Calculated properties

With DFT-PBE, we obtain for bismuth antimonide (BiSb) (P2<sub>1</sub>/m) a unit cell volume (Z = 2) of 139.2 Å³.

With DFT (r2SCAN), we obtain for InGeO3 (P-31m) a unit cell volume (10 atoms) of 145.9 Å³.